DFT results

Compound  Symmetry  Method  Remark  Result
tetragonal ClGdO4Sb2  P4/mmm  r2SCAN  other calculations of this phase find no net moment  magnetic moment per formula unit 7.00 μB
triclinic B20Ge3Si5  P1  r2SCAN  -  total spin moment per formula unit 0.00 μB